formula & symmetry & system & theory & remark & conduction band minimum below the vacuum level [eV] \\
\hline
tetragonal CdBeSe$_2$ & No. 122 & (1 1 0)-oriented surface, 6.0 Å slab & DFT-r2SCAN & - & 3.56 \\
triclinic Co$_3$Mg$_2$O$_8$ & No. 2 & (0 1 1)-oriented surface, O termination above O and MgCo, from the bulk band edges & r2SCAN+U & - & 5.49 \\
ordered PbSe$_{0.5}$Te$_{0.5}$ & - & two-dimensional crystal & DFT-HSE06 & doubtful & 3.23 \\
NaAlTe2 & I4/mcm & (100) surface, ending in Te over NaAl, from the bulk band edges & DFT-HSE06 & - & 3.98 \\
AgPtF5 & C2/c & (010) surface, ending in 2 F over Ag, from the bulk band edges & DFT-r2SCAN & - & 6.69 \\
SrSiAs2 & - & (110) film, about 10 Å thick (on the ordered crystal's own axes) & HSE12 & - & 2.84 \\
TlNdTe2 & R-3m & (0001) surface, ending in half a plane of Tl over Te, from the bulk band edges & r2SCAN+rVV10 & 4f levels left out & 2.89 \\
BaGeAs2 & I-42d & (110) surface, 15.8 Å film & r2SCAN+D3(BJ)-ATM & - & 3.07 \\
rhombohedral AlLaH$_6$ & No. 166 & (01$\bar{1}$2)-oriented surface, H termination above 2 H, from the bulk band edges & DFT-HSE06 & - & 2.74 \\
tetragonal ordered Hf$_{0.875}$Zr$_{0.125}$O$_2$ & No. 119 & (1 0 1)-oriented surface, 2 O termination above 2 O and Hf$_3$Zr, from the bulk band edges & DFT-r2SCAN & - & 2.42 \\
AgIn2AsTe2 (100) surface & I-4m2 & AgIn2AsTe2-terminated, with AgIn2AsTe2 beneath, from the bulk band edges & DFT-HSE06 & - & 4.65 \\
tetragonal silver tantalate & - & (1 0 0)-oriented surface, O termination above AgTaO, from the bulk band edges & DFT-r2SCAN & - & 4.29 \\